DFT results

r²SCAN run on NbV4B6 [#65] (remark: metallic, and in good metals electrons carry most of the heat) finished: bulk over shear modulus = 1.20, longitudinal sound speed = 10.1 km/s, transverse sound speed = 6.32 km/s, mean sound speed = 6.96 km/s, Debye temperature = 993 K, minimum lattice thermal conductivity = 2.9 W/(m K)